Computed values

Task: estimate the DFT-PBE result for HfWSe5 [I4mm].
Answer: cell volume V 570.6 Å³ and number of atoms in the cell 14